* NbMoCo (Fddd): r2SCAN unit cell volume (48 atoms) 701.3 Å³
* Al3P2As (I-4m2): GFN1-xTB (tight binding) volume of the conventional unit cell 257.6 Å³, number of atoms in the cell 12
* Zr3NbC4 (Cmmm): SCAN+rVV10 volume of the conventional unit cell 199.4 Å³, number of atoms in the cell 16
* Sr2YTaO6 (Fm-3m): r2SCANh unit cell volume 577.6 Å³, number of atoms in the cell 40
* Zn2Sn2SbAs3 (C2): r2SCANh cell volume 425.6 Å³, number of formula units Z 2, volume per atom 26.60 Å³
* Sc6GeTe5 (C2/m): r2SCAN volume of the conventional unit cell (24 atoms) 597.6 Å³
* SrMgAuSi2 (I-4m2): PBEsol conventional cell volume (10 atoms) 199.6 Å³
* Ni2AuCu3 (P4/mmm): PBEsol unit-cell volume (Z = 1) 71.54 Å³
* Mn2CAs2O2 (C2/m): rev-vdW-DF2 cell volume 227.1 Å³, number of formula units Z 2
* SrLi2S2 (I4_1/amd): PBEsol cell volume V 438.8 Å³, number of formula units Z 4
* CsScCdCl6 (P312): r2SCAN conventional cell volume (9 atoms) 303.1 Å³, volume per atom 33.68 Å³
* (C2H6)(CH4)(HCl)2(PBrF2) (P1): r2SCAN+rVV10 volume of the conventional unit cell (21 atoms) 277.2 Å³, volume per atom 13.20 Å³
* BaTaO3 (P6_3/mmc): r2SCAN unit-cell volume 290.8 Å³, number of atoms in the cell 20
* TiNb2N3 (P-6m2): PBEsol volume of the conventional unit cell 61.69 Å³, number of atoms in the cell 6
* BaAlP2O8 (P-3m1): HSE06 cell volume V 163.4 Å³, number of formula units Z 1
* Cd2Hg2Se3Te (Pm): vdW-DF2 cell volume V 279.4 Å³, number of atoms in the cell 8
* K3AsSe3 (P2_13): r2SCAN+rVV10 unit cell volume 894.3 Å³, number of formula units Z 4
* HgCr2S4 (Fd-3m): r2SCAN+rVV10 conventional cell volume 1078 Å³, number of formula units Z 8
* SrPtSn (P2_13): r2SCAN+rVV10 unit cell volume 336.6 Å³, number of atoms in the cell 12
* Pb5ZnSe6 (C2/m): r2SCAN unit cell volume (24 atoms) 667.0 Å³, volume per atom 27.79 Å³
* BaIr2P2 (I4/mmm): r2SCAN+rVV10 volume of the unit cell (Z = 2) 197.2 Å³
* TiAl2 (Cmmm): AM05 conventional cell volume (12 atoms) 186.8 Å³, volume per atom 15.57 Å³
* HfVSi2O7 (C2): PET-OMat-S (machine-learned potential) volume of the unit cell 264.5 Å³, number of formula units Z 2, volume per atom 12.02 Å³
* Cs5CuBi2 (R-3m): r2SCAN+rVV10 unit-cell volume (hexagonal axes) 1079 Å³, number of atoms in the cell 24, volume per atom 44.96 Å³
* Pt4Ni3PdAu4In4 (I4mm): HSE06 unit cell volume 510.9 Å³, number of formula units Z 2
* La3In4Ge2 (C2/m): PET-OMAD-S (machine-learned potential) volume of the conventional unit cell (Z = 2) 486.9 Å³, volume per atom 27.05 Å³
* Ta3MoB8 (Fmmm): r2SCAN unit cell volume (Z = 4) 433.0 Å³, volume per atom 9.020 Å³
* La3NiPt (P2_1/m): r2SCAN volume of the unit cell 269.9 Å³, number of formula units Z 2
* AlBAs2 (R3m): SevenNet-l3i5 (machine-learned potential) unit cell volume (hexagonal axes, 12 atoms) 226.8 Å³
* B1 LaTe: PBE+D3 unit-cell volume (Z = 4) 266.1 Å³
* wurtzite AlP (P63mc): vdW-DF2 unit cell volume 88.62 Å³, number of atoms in the cell 4
* Mo4FeCo3Si4 (Pm): r2SCAN volume of the conventional unit cell (Z = 1) 146.0 Å³